CdAl$_{4}$Sb$_{4}$Se in R3m, uniaxial [11$\bar{2}$0] strain of +2.4%, laterally clamped by PET-MAD-S 1.6+D3(BJ) (machine-learned potential) => ΔE vs. the undeformed cell 4.658 meV atom⁻¹, applied uniaxial stress (σ > 0 for tension) 2.103 GPa
Rb$_{2}$TeSe$_{4}$ in C2/m, at T = 300 K by r2SCAN+rVV10 => lattice thermal conductivity 0.98 W/mK, κ$_{L}$ (isotopically pure) 0.99 W/mK, lattice thermal conductivity κ$_{L}$ for 100 nm grains 0.84 W/mK, lattice heat diffusivity 0.77 mm²/s, isochoric heat capacity per unit volume 1.27 MJ/(m³ K), C$_{v}$-weighted anharmonic phonon linewidth as % of frequency 3.5
Cu3Au-type VPt$_{3}$, uniaxial [001] strain of +3%, laterally clamped by HISS => lowest q = 0 optical phonon frequency ν$_{opt}$ (minus sign if imaginary) 110.7 cm-1
tetragonal scheelite bismuth vanadate in I4$_{1}$/a, O interstitial by HSE06 => E(+2/+1) - E$_{VBM}$ 0.81 eV, E$_{CBM}$ - E(+2/+1) 2.48 eV, E(+1/0) - E$_{VBM}$ 0.98 eV, E$_{CBM}$ - E(+1/0) 2.31 eV, E(0/-2) - E$_{VBM}$ 1.76 eV, E$_{CBM}$ - E(0/-2) 1.53 eV